{"compound": "ZrIrGe2", "space_group": "Immm", "method": "DFT (r2SCAN)", "spectral reflectance R(λ) at 450 nm [%]": 48, "spectral reflectance R(λ) at 550 nm [%]": 50, "spectral reflectance R(λ) at 633 nm [%]": 49, "spectral reflectance R(λ) at 650 nm [%]": 48}
{"compound": "Ba2Zn2GeSi", "space_group": "P-6m2", "method": "DFT (r2SCAN)", "spectral reflectance R(λ) at 450 nm [%]": 34, "spectral reflectance R(λ) at 550 nm [%]": 35, "spectral reflectance R(λ) at 633 nm [%]": 43, "spectral reflectance R(λ) at 650 nm [%]": 44}
{"compound": "NbS", "space_group": "P-6m2", "method": "DFT (r2SCAN)", "spectral reflectance R(λ) at 450 nm [%]": 47, "spectral reflectance R(λ) at 550 nm [%]": 41, "spectral reflectance R(λ) at 633 nm [%]": 31, "spectral reflectance R(λ) at 650 nm [%]": 29}
{"compound": "Sr2Pd3AgIn4", "space_group": "P-4m2", "method": "DFT (r2SCAN)", "spectral reflectance R(λ) at 450 nm [%]": 56, "spectral reflectance R(λ) at 550 nm [%]": 73, "spectral reflectance R(λ) at 633 nm [%]": 72, "spectral reflectance R(λ) at 650 nm [%]": 73}
{"compound": "Fr3Sn2Br9", "space_group": "P-3m1", "method": "r2SCAN+rVV10", "spectral reflectance R(λ) at 450 nm [%]": 10, "spectral reflectance R(λ) at 550 nm [%]": 10, "spectral reflectance R(λ) at 633 nm [%]": 8, "spectral reflectance R(λ) at 650 nm [%]": 8}
{"compound": "Mg4Ag4Ga3", "space_group": "C2/m", "method": "DFT (r2SCAN)", "spectral reflectance R(λ) at 450 nm [%]": 77, "spectral reflectance R(λ) at 550 nm [%]": 72, "spectral reflectance R(λ) at 633 nm [%]": 71, "spectral reflectance R(λ) at 650 nm [%]": 71}
{"compound": "delta-Ga", "space_group": "R-3m", "method": "DFT (r2SCAN)", "spectral reflectance R(λ) at 450 nm [%]": 87, "spectral reflectance R(λ) at 550 nm [%]": 88, "spectral reflectance R(λ) at 633 nm [%]": 88, "spectral reflectance R(λ) at 650 nm [%]": 88}
{"compound": "Pd5Ga3", "space_group": "Cmmm", "method": "DFT (r2SCAN)", "spectral reflectance R(λ) at 450 nm [%]": 56, "spectral reflectance R(λ) at 550 nm [%]": 58, "spectral reflectance R(λ) at 633 nm [%]": 57, "spectral reflectance R(λ) at 650 nm [%]": 57}
{"compound": "V4SnGeN2", "space_group": "P-6m2", "method": "DFT (r2SCAN)", "spectral reflectance R(λ) at 450 nm [%]": 45, "spectral reflectance R(λ) at 550 nm [%]": 48, "spectral reflectance R(λ) at 633 nm [%]": 52, "spectral reflectance R(λ) at 650 nm [%]": 55}
{"compound": "Ca2PdGa6", "space_group": "C2/m", "method": "DFT (r2SCAN)", "spectral reflectance R(λ) at 450 nm [%]": 62, "spectral reflectance R(λ) at 550 nm [%]": 65, "spectral reflectance R(λ) at 633 nm [%]": 64, "spectral reflectance R(λ) at 650 nm [%]": 64}
{"compound": "SrPd2Au", "space_group": "R-3m", "method": "DFT (r2SCAN)", "spectral reflectance R(λ) at 450 nm [%]": 52, "spectral reflectance R(λ) at 550 nm [%]": 56, "spectral reflectance R(λ) at 633 nm [%]": 58, "spectral reflectance R(λ) at 650 nm [%]": 58}
{"compound": "PdAg6Au5", "space_group": "Immm", "method": "DFT (r2SCAN)", "spectral reflectance R(λ) at 450 nm [%]": 48, "spectral reflectance R(λ) at 550 nm [%]": 68, "spectral reflectance R(λ) at 633 nm [%]": 78, "spectral reflectance R(λ) at 650 nm [%]": 80}
{"compound": "Al2CrS4", "space_group": "Fd-3m", "method": "DFT (r2SCAN)", "spectral reflectance R(λ) at 450 nm [%]": 20, "spectral reflectance R(λ) at 550 nm [%]": 19, "spectral reflectance R(λ) at 633 nm [%]": 15, "spectral reflectance R(λ) at 650 nm [%]": 14}
{"compound": "Ta6IrSn", "space_group": "Pm-3", "method": "DFT (r2SCAN)", "spectral reflectance R(λ) at 450 nm [%]": 56, "spectral reflectance R(λ) at 550 nm [%]": 65, "spectral reflectance R(λ) at 633 nm [%]": 67, "spectral reflectance R(λ) at 650 nm [%]": 66}
{"compound": "BaSrMgZn", "space_group": "F-43m", "method": "DFT (r2SCAN)", "spectral reflectance R(λ) at 450 nm [%]": 49, "spectral reflectance R(λ) at 550 nm [%]": 61, "spectral reflectance R(λ) at 633 nm [%]": 57, "spectral reflectance R(λ) at 650 nm [%]": 57}
{"compound": "ZrMn2", "space_group": "R-3m", "method": "DFT (r2SCAN)", "spectral reflectance R(λ) at 450 nm [%]": 50, "spectral reflectance R(λ) at 550 nm [%]": 55, "spectral reflectance R(λ) at 633 nm [%]": 56, "spectral reflectance R(λ) at 650 nm [%]": 56}
{"compound": "Sc5MgRu4", "space_group": "P4/mmm", "method": "DFT (r2SCAN)", "spectral reflectance R(λ) at 450 nm [%]": 42, "spectral reflectance R(λ) at 550 nm [%]": 46, "spectral reflectance R(λ) at 633 nm [%]": 45, "spectral reflectance R(λ) at 650 nm [%]": 45}
{"compound": "Pd5TlTe", "space_group": "P4/mmm", "method": "DFT (r2SCAN)", "spectral reflectance R(λ) at 450 nm [%]": 57, "spectral reflectance R(λ) at 550 nm [%]": 63, "spectral reflectance R(λ) at 633 nm [%]": 66, "spectral reflectance R(λ) at 650 nm [%]": 67}
{"compound": "In3Bi", "space_group": "P4/mmm", "method": "r2SCAN+rVV10", "spectral reflectance R(λ) at 450 nm [%]": 79, "spectral reflectance R(λ) at 550 nm [%]": 77, "spectral reflectance R(λ) at 633 nm [%]": 82, "spectral reflectance R(λ) at 650 nm [%]": 83}
{"compound": "Sc2HfPt2", "space_group": "P4/mbm", "method": "DFT (r2SCAN)", "spectral reflectance R(λ) at 450 nm [%]": 44, "spectral reflectance R(λ) at 550 nm [%]": 57, "spectral reflectance R(λ) at 633 nm [%]": 60, "spectral reflectance R(λ) at 650 nm [%]": 62}
{"compound": "Ti4Rh2N", "space_group": "Fd-3m", "method": "DFT (r2SCAN)", "spectral reflectance R(λ) at 450 nm [%]": 54, "spectral reflectance R(λ) at 550 nm [%]": 49, "spectral reflectance R(λ) at 633 nm [%]": 49, "spectral reflectance R(λ) at 650 nm [%]": 50}
{"compound": "Sc3ZnO", "space_group": "C2/m", "method": "DFT (r2SCAN)", "spectral reflectance R(λ) at 450 nm [%]": 43, "spectral reflectance R(λ) at 550 nm [%]": 51, "spectral reflectance R(λ) at 633 nm [%]": 52, "spectral reflectance R(λ) at 650 nm [%]": 53}
{"compound": "ordered LaAs0.25P0.75", "space_group": "Cmmm", "method": "r2SCAN+rVV10", "spectral reflectance R(λ) at 450 nm [%]": 31, "spectral reflectance R(λ) at 550 nm [%]": 31, "spectral reflectance R(λ) at 633 nm [%]": 33, "spectral reflectance R(λ) at 650 nm [%]": 34}
{"compound": "Mn3FeCo4", "space_group": "P4/mmm", "method": "DFT (r2SCAN)", "spectral reflectance R(λ) at 450 nm [%]": 53, "spectral reflectance R(λ) at 550 nm [%]": 50, "spectral reflectance R(λ) at 633 nm [%]": 52, "spectral reflectance R(λ) at 650 nm [%]": 51}